| crystal | space group | system | method | remark | result | measured |
|---|---|---|---|---|---|---|
| Pd3Rb2Se4 | Fmmm, no. 69 | - | DFT-PBEsol | - | lowest Γ-point phonon frequency excluding acoustic modes (imaginary reported as negative) 53.43 cm-1 | - |
| Re3AgBa6Li2N12 | P21/m, no. 11 | - | DFT (r2SCAN) | - | ΔHf -0.9 eV/atom | - |
| InCoCeCl6 | Pnn2, no. 34 | - | r²SCAN+U | - | largest atomic magnetic moment 2.69 μB; μ0M 0.00 T | - |
| Ga4GeSb2Te | I-42m, no. 121 | - | Boltzmann equation in r²SCAN | - | Wigner coherence term as a fraction of the total lattice thermal conductivity at 300 K (r2SCAN, Boltzmann transport) 0.77 %; max/min LTC anisotropy at 300 K (DFT-r2SCAN + BTE) 1.08; minimum over directions of the r2SCAN lattice thermal conductivity (LTC) at 300 K 12.4 W m-1 K-1; mean relative spectral width of the phonon modes at 300 K from Boltzmann transport theory at the r²SCAN level 0.72 %; average lattice thermal conductivity at 300 K from the Boltzmann transport equation with r2SCAN 13.07 W m-1 K-1 | - |
| WCr2MnO8 | Cmmm, no. 65 | - | r²SCAN+U shifted to the HSE06 gap | - | refractive index for 589 nm light polarised parallel to the a-axis 3.16; n (E ∥ b, λ = 589 nm) 3.27; refractive index for 589 nm light polarised parallel to the c-axis 3.12 | - |
| β-silver bismuth selenide | - | - | HSE06+BSE | - | median photon energy hν for optical transitions 2.694 eV | - |
| CuSrPS4 | I-4, no. 82 | (112) facet, S-terminated, with SrCuP beneath, from the bulk band edges | hybrid DFT (HSE06) | - | surface ionization energy 6.2 eV | - |
| Ti2InN | R-3m | - | hybrid DFT (HSE06) | - | cell volume per atom 14 Å³ per atom | - |
| Y2VRu5Si2 | P4/mbm | - | DFT (r2SCAN) | - | Drude plasma frequency 2.46 eV; root-mean-square Fermi velocity 3.48 ×10⁵ m/s; ρλ 30.9 ×10⁻¹⁶ Ω m²; minimum plasma energy ħω_p 2.07 eV; largest principal plasma frequency 3.09 eV; ρ0λ along the best axis 19.0 ×10⁻¹⁶ Ω m² | - |
| AlGaSr2Se5 | Cmc21, no. 36 | silicon on the gallium site, Δμ at the growth limit of lowest defect ΔHf | r²SCAN+rVV10 with HSE06 band edges | further charges may be stable | formation energy with the Fermi level at midgap 0.10 eV | - |
| In4ZnAg | P4/mmm, no. 123 | - | DFT (r2SCAN) | - | free-carrier plasma energy without interband screening 7.46 eV; lowest principal unscreened plasma frequency 7.13 eV; lowest volume plasmon energy Ep 10.81 eV; −Re(ε)/Im(ε) at a wavelength of 633 nm 1.8; solar absorptivity of the opaque material 18 %; luminous transmittance T_lum for a 10 nm thin film 17 % | - |
| strontium gallium tantalate | I4/m, no. 87 | nitrogen on the oxygen site, 4e site at (0, 0, 0.25), most favorable growth conditions for the defect | r²SCAN with HSE06 band edges | further charges may be stable | defect formation energy at the valence band maximum (q = +1) 1.05 eV; defect formation energy at the valence band maximum (q = 0) 2.46 eV; defect formation energy at the valence band maximum (q = -1) 4.26 eV | - |
| Al2Ni7Ca3 | R-3m, no. 166 | - | DFT (r2SCAN) | - | free-carrier plasma energy without interband screening 3.02 eV; lowest principal unscreened plasma frequency 2.52 eV; lowest volume plasmon energy Ep 8.98 eV; −Re(ε)/Im(ε) at a wavelength of 633 nm 0.64; solar absorptivity of the opaque material 36 %; luminous transmittance T_lum for a 10 nm thin film 34 % | - |
| RuPrBa2O6 | Fm-3m, no. 225 | - | r²SCAN and HSE06 | has imaginary modes | electronic dielectric constant 5.01; refractive index 2.24; optical anisotropy Δn 0.000; below-bandgap Fresnel reflectance 0.146; electronic polarizability αe 21.4 Å³ per formula unit; frequency of the highest polar LO mode 724 cm-1 | - |
| Sn2InMnSe4 | P2/m, no. 10 | - | r²SCAN+rVV10 | - | Vzz at the Mn nucleus -0.41 ×10²¹ V/m²; manganese electric field gradient (EFG) asymmetry parameter 0.83; magnitude of e²qQ/h at the Mn site 3.24 MHz; Mn NQR frequency ν_NQR (highest line) 0.881 MHz; Vzz at the In nucleus 1.49 ×10²¹ V/m²; indium electric field gradient (EFG) asymmetry parameter 0.48 | - |
| Hg4SSeTe2 | R3m, no. 160 | - | MACE-MPA-0 (machine-learned potential) | - | incompressibility 38 GPa | - |
| WCrN2 | Cm, no. 8 | niobium on the tungsten site, 1/8 substitution | DFT (r2SCAN) | doubtful: it includes the strain energy of another functional's geometry | substitution energy E_sub -2.4 eV | - |
| HfPt2Zn2 | Fddd | - | DFT (r2SCAN) | - | spectral reflectance R(λ) at 450 nm 51 %; spectral reflectance R(λ) at 550 nm 54 %; spectral reflectance R(λ) at 633 nm 55 %; spectral reflectance R(λ) at 650 nm 55 % | - |
| ZrCaSb | P4/nmm, no. 129 | - | r²SCAN+rVV10 | - | spectral reflectance R(λ) at 450 nm 39 %; spectral reflectance R(λ) at 550 nm 36 %; spectral reflectance R(λ) at 633 nm 34 %; spectral reflectance R(λ) at 650 nm 38 % | - |
| MoCr3Se8 | Pm, no. 6 | temperature: 300 K | r²SCAN+rVV10 | metallic, and in good metals electrons carry most of the heat; the lattice part leaves out scattering by electrons, so may be too high | κ_lat (a axis) 29 W m-1 K-1; lattice thermal conductivity κl in the b direction 35 W m-1 K-1; c-axis lattice thermal conductivity 2.0 W m-1 K-1 | - |
| AgTaS3 | Cmcm | Ag and Ta on each other's sites, charge: 0 | DFT (r2SCAN) | - | energy required to interchange two atoms on nearby lattice sites 5.18 eV | - |
| Ga2SbP | P-4m2, no. 115 | free holes | r²SCAN+SOC | The undoped crystal's own electrons and holes change the coefficient by 10 μV/K or more up to 10¹⁸ per cm³ at 600 K and up to 10¹⁹ at 900 K, and the second set's often at heavier doping and lower temperature too. Those values, of which some even have their sign reversed, hang on the gap, and on giving electrons and holes the same relaxation time. r2SCAN usually makes a gap too narrow. HSE06 gives these bands a gap of 0.68 eV | maximum power factor divided by relaxation time at 300 K 5.4 ×10¹⁰ W/(m K² s); maximum power factor divided by relaxation time at 600 K 22 ×10¹⁰ W/(m K² s); maximum power factor divided by relaxation time at 900 K 52 ×10¹⁰ W/(m K² s) | - |
| TiOCl3 | P21 | - | r²SCAN+rVV10 | - | ΔHf -2.0 eV/atom | - |
| Ga2Rh3Mg | P4/mmm, no. 123 | - | DFT (r2SCAN) | - | electron occupation of the 4d subshell per rhodium atom 8.5; EF-referenced center of mass of the occupied Rh 4d partial DOS -2.55 eV; electron occupation of the 4s subshell per gallium atom 1.0; EF-referenced center of mass of the occupied Ga 4s partial DOS -7.64 eV; electron occupation of the 4p subshell per gallium atom 2.1; EF-referenced center of mass of the occupied Ga 4p partial DOS -4.23 eV | - |
| RuCeH4 | Cmcm, no. 63 | - | DFT (r2SCAN) | - | average QTAIM atomic volume of Ce 19.1 Å3; average QTAIM atomic volume of Ru 17.5 Å3; average QTAIM atomic volume of H 5.8 Å3 | - |
| silica | Pna21, no. 33 | - | HSE06+BSE | - | EB of the lowest-lying direct exciton 1.328 eV; index of refraction n at a wavelength of 589 nm accounting for electron-hole attraction 1.549 | SiO2 (quartz, P3121): refractive index = 1.55 (average index); SiO2 (α-quartz, P3121): exciton binding energy = 0.6 eV (single crystal, approximate, absorption edge minus first exciton peak) |
| RhZrGe | F-43m, no. 216 | - | DFT (r2SCAN) | - | incompressibility 150 GPa | - |
| NiPt2Mg | P4/mmm, no. 123 | NM calculation | DFT (LDA) | doubtful: it includes the strain energy of another functional's geometry | E − E(FM start) -3.95 meV per Ni atom | - |
| OsNiF6 | R-3, no. 148 | - | DFT (r2SCAN) | the magnetic order is undecided | largest atomic magnetic moment 1.68 μB; μ0M 0.00 T | - |
| SnCd5S4Se2 | P-3m1, no. 164 | - | r²SCAN+SOC | - | ΔHf -0.7 eV/atom | - |
| ZnCm2TiO6 | P21/c | - | DFT (r2SCAN) | - | energy above the ground-state hull 7 meV atom⁻¹; crystal binding energy relative to isolated atoms 6.22 eV/atom; calculated density 9.76 g/cm³; total magnetic moment 0.00 μB per formula unit; E_form (SOC) -3.128 eV/atom | - |
| SnGeSi4 | P3m1, no. 156 | uniaxial [0001] strain of -0.8% | DFT (r2SCAN) | - | lowest Γ-point phonon frequency excluding acoustic modes (imaginary reported as negative) 42.19 cm-1 | - |